Compound  Symmetry  Case  Theory  Binding energy (BE) of one additional H atom [eV]  Relaxation volume Ω$_{rel}$ of an interstitial hydrogen atom [Å³]  Change in total cell magnetisation on addition of one hydrogen atom [μB]
Zr3Al3C5  P63/mmc  interstitial H  DFT-r2SCAN  -1.00  3.4  0.00
Pd$_3$Te$_2$  #63  H$_{\mathrm{i}}$  DFT-r2SCAN  -0.34  6.4  0.00